Mg3Y2Zr in P4/mmm was studied in mBEEF, where its volume of the unit cell equals 152.5 Å³ and its number of atoms in the cell equals 6.
Within DFT (PBE), VN in P6_3/mmc is found to have a unit cell volume of 34.79 Å³ and a number of formula units Z of 2.
VSi3C4 in P3m1 was studied in DFT (PBE), where its volume of the unit cell equals 86.90 Å³ and its number of atoms in the cell equals 8.
Ti6Al3CN2 in Cm was studied in DFT (PBEsol), where its unit cell volume equals 314.8 Å³ and its number of atoms in the cell equals 24.
Within DFT (PBEsol), CoPd3Ag5Sn3 in P3m1 is found to have a unit cell volume (Z = 1) of 201.1 Å³.
(CO2)(C3N3Cl3) in Imm2 was studied in r²SCAN+D4, where its cell volume equals 424.1 Å³, its number of atoms in the cell equals 24 and its volume per atom equals 17.67 Å³.
Cd4Br3Cl5 in Pm was studied in r²SCAN+D3(BJ), where its volume of the conventional unit cell equals 317.8 Å³ and its number of formula units Z equals 1.
TiTaCo8Cu2 in R3m was studied in MACE-MPA-0 (machine-learned potential), where its conventional cell volume (hexagonal axes) equals 434.9 Å³ and its number of formula units Z equals 3.